Simulation summary

crystal  space group  theory  result
Heusler ScPd2In  -  r2SCAN  mean Sc on-site force constant 105 N/m; mean Pd on-site force constant 63 N/m; mean In on-site force constant 119 N/m
hexagonal ZrRhSn  P-62c  r2SCAN  mean Zr on-site force constant 121 N/m; mean Rh on-site force constant 141 N/m; mean Sn on-site force constant 166 N/m
monoclinic C6H4CdN4S2  P2_1/m  r2SCAN+rVV10  mean Cd on-site force constant 104 N/m; mean C on-site force constant 804 N/m; mean N on-site force constant 612 N/m; mean H on-site force constant 232 N/m; mean S on-site force constant 225 N/m
KNb(PO4)2  C2/c  r2SCAN  mean K on-site force constant 51 N/m; mean Nb on-site force constant 544 N/m; mean P on-site force constant 974 N/m; mean O on-site force constant 344 N/m
monoclinic wolframite-type CuWO4  -  r2SCAN  mean Cu on-site force constant 178 N/m; mean W on-site force constant 705 N/m; mean O on-site force constant 260 N/m
rhombohedral Ti2FeNiSb2  R3m  r2SCAN  mean Ti on-site force constant 161 N/m; mean Fe on-site force constant 224 N/m; mean Ni on-site force constant 157 N/m; mean Sb on-site force constant 211 N/m
trigonal PbB2O3F2  P31m  r2SCAN  mean Pb on-site force constant 105 N/m; mean B on-site force constant 502 N/m; mean O on-site force constant 396 N/m; mean F on-site force constant 184 N/m
xenotime ErPO4  -  r2SCAN  mean Er on-site force constant 267 N/m; mean P on-site force constant 1017 N/m; mean O on-site force constant 349 N/m
monoclinic Ag3PtF7  Cm  r2SCAN  mean Ag on-site force constant 67 N/m; mean Pt on-site force constant 822 N/m; mean F on-site force constant 129 N/m
Ba2AuN2  C2/c  r2SCAN  mean Ba on-site force constant 77 N/m; mean Au on-site force constant 28 N/m; mean N on-site force constant 271 N/m
hexagonal ScNi5  P6/mmm  r2SCAN  mean Sc on-site force constant 74 N/m; mean Ni on-site force constant 170 N/m
Sc3S2  R-3m  r2SCAN  mean Sc on-site force constant 102 N/m; mean S on-site force constant 158 N/m
monoclinic Cu2ZrTe2S  C2/m  r2SCAN  mean Cu on-site force constant 76 N/m; mean Zr on-site force constant 167 N/m; mean Te on-site force constant 124 N/m; mean S on-site force constant 128 N/m
melilite-type Ba2CuGe2O7  -  r2SCAN  mean Ba on-site force constant 92 N/m; mean Cu on-site force constant 156 N/m; mean Ge on-site force constant 581 N/m; mean O on-site force constant 222 N/m
CrSnF4  C2/c  r2SCAN+U  mean Cr on-site force constant 225 N/m; mean Sn on-site force constant 152 N/m; mean F on-site force constant 96 N/m
monoclinic ordered Cd0.5Zn0.5Te  Cm  r2SCAN+rVV10  mean Cd on-site force constant 84 N/m; mean Zn on-site force constant 78 N/m; mean Te on-site force constant 113 N/m
Bi2MnF12  P1  r2SCAN+U  mean Bi on-site force constant 379 N/m; mean Mn on-site force constant 592 N/m; mean F on-site force constant 132 N/m
orthorhombic Y2FeO5  Pnma  r2SCAN+U  mean Y on-site force constant 196 N/m; mean Fe on-site force constant 383 N/m; mean O on-site force constant 172 N/m
cubic SrCaAgBi  F-43m  r2SCAN+rVV10  mean Sr on-site force constant 62 N/m; mean Ca on-site force constant 45 N/m; mean Ag on-site force constant 18 N/m; mean Bi on-site force constant 64 N/m
Li3As  P63/mmc  r2SCAN  mean Li on-site force constant 46 N/m; mean As on-site force constant 95 N/m
monoclinic CeB4O6(OH)2Cl  Cc  r2SCAN+U  mean Ce on-site force constant 168 N/m; mean H on-site force constant 276 N/m; mean B on-site force constant 602 N/m; mean O on-site force constant 456 N/m; mean Cl on-site force constant 67 N/m
monoclinic Ba2MgGa2P4  C2/m  r2SCAN  mean Ba on-site force constant 60 N/m; mean Mg on-site force constant 57 N/m; mean Ga on-site force constant 132 N/m; mean P on-site force constant 112 N/m
CrVMoO7  P-1  r2SCAN+U  mean Cr on-site force constant 336 N/m; mean V on-site force constant 767 N/m; mean Mo on-site force constant 949 N/m; mean O on-site force constant 274 N/m
monoclinic PbSe  Cm  r2SCAN+rVV10  mean Pb on-site force constant 67 N/m; mean Se on-site force constant 70 N/m